Task: estimate the LDA against the same mixture result for NaCuS (space group P4/nmm) (compare: mixture).
Answer: energy above the competing phase assemblage in the local-density approximation 27 meV/atom